* Ba3SrNi2 (C2/m): r²SCAN+rVV10 energy above the hull (EAH) 49 meV per atom, cohesive energy per atom 3.04 eV/atom, N(EF) 0.66 per eV per atom, Sommerfeld constant without mass enhancement 9.30 mJ/(mol K²), ρ 4.10 g/cm³
* amorphous In77Zn13Ge10 oxide: r²SCAN+rVV10 (remark: a learned potential made the glass) phonon contribution to the entropy at 300 K 2.68 k_B per atom, zero-point energy 61.6 meV per atom
* Mg2RhB6 (Pbam): r2SCAN energy above the hull (EAH) 0.0 meV per atom, cohesive energy per atom 5.41 eV/atom, N(EF) 0.07 per eV per atom, Sommerfeld constant without mass enhancement 1.44 mJ/(mol K²), ρ 4.28 g/cm³
* In5P3Te3 (Pmm2): r²SCAN+rVV10 energy above the hull (EAH) 17 meV per atom, cohesive energy per atom 3.22 eV/atom, N(EF) 0.005 per eV per atom, Sommerfeld constant without mass enhancement 0.13 mJ/(mol K²), ρ 5.31 g/cm³, DFT+SOC formation energy -0.365 eV/atom
* Bi2ScAlO6 (R3): r2SCAN directionally averaged linear coefficient of thermal expansion (CTE) at 300 K 6.404 10⁻⁶/K, Grüneisen γ(300 K) 0.817, CP(T = 300 K) 197.8 J/(mol K), S_298.15 214.8 J/(mol K)
* Zr4TaRu5 (P4/mmm): r2SCAN energy above the hull (EAH) 19 meV per atom, cohesive energy per atom 6.86 eV/atom, N(EF) 0.45 per eV per atom, Sommerfeld constant without mass enhancement 10.5 mJ/(mol K²), ρ 10.29 g/cm³, DFT+SOC formation energy -0.645 eV/atom
* Au2SnSb (Pmmm): r2SCAN energy above the hull (EAH) 30 meV per atom, cohesive energy per atom 3.22 eV/atom, N(EF) 0.44 per eV per atom, Sommerfeld constant without mass enhancement 4.12 mJ/(mol K²), ρ 11.39 g/cm³, DFT+SOC formation energy -0.056 eV/atom
* MgCd3O4 (Pmmm): r2SCAN 50 K vibrational entropy 15.2 J/(mol K), 100 K vibrational entropy 57.6 J/(mol K), 200 K vibrational entropy 140.8 J/(mol K), 298 K vibrational entropy 205.6 J/(mol K), 600 K vibrational entropy 334.4 J/(mol K), 1000 K vibrational entropy 433.6 J/(mol K)
* Na3TlF7 (Cm): r2SCAN energy above the hull (EAH) 47 meV per atom, cohesive energy per atom 3.38 eV/atom, N(EF) 0.07 per eV per atom, Sommerfeld constant without mass enhancement 1.8 mJ/(mol K²), ρ 4.53 g/cm³, DFT+SOC formation energy -2.324 eV/atom
* SrRh2(SeO3)4 (P2/m): r2SCAN 50 K vibrational entropy 30 J/(mol K), 100 K vibrational entropy 104 J/(mol K), 200 K vibrational entropy 258 J/(mol K), 298 K vibrational entropy 386 J/(mol K), 600 K vibrational entropy 665 J/(mol K), 1000 K vibrational entropy 895 J/(mol K)
* non-crystalline As27Se43S30: r²SCAN+rVV10 (remark: a learned potential made the glass) phonon contribution to the entropy at 300 K 4.69 k_B per atom, zero-point energy 31.0 meV per atom
* Ti2VCN2(001) surface (I4/mmm), 12.7 Å thin film: PBEsol+DMFT γ 8.886 mJ/(mol K²)
* Sc5Sn2As (I4/mcm): r2SCAN energy above the hull (EAH) 182 meV per atom, cohesive energy per atom 4.43 eV/atom, N(EF) 0.79 per eV per atom, Sommerfeld constant without mass enhancement 14.80 mJ/(mol K²), ρ 4.99 g/cm³, DFT+SOC formation energy -0.735 eV/atom
* NiBr3 (R-3): r²SCAN+U+rVV10 energy above the hull (EAH) 163 meV per atom, N(EF) 0.93 per eV per atom, Sommerfeld constant without mass enhancement 8.76 mJ/(mol K²), ρ 4.90 g/cm³
* amorphous C80Si20 at 3.013 g/cm³: r²SCAN+rVV10 (remark: a learned potential made the glass) phonon contribution to the entropy at 300 K 0.817 k_B per atom, zero-point energy 140 meV per atom
* MgNi2PdN (P4/mmm): r2SCAN energy above the hull (EAH) 66 meV per atom, cohesive energy per atom 4.25 eV/atom, N(EF) 0.55 per eV per atom, Sommerfeld constant without mass enhancement 6.45 mJ/(mol K²), ρ 7.49 g/cm³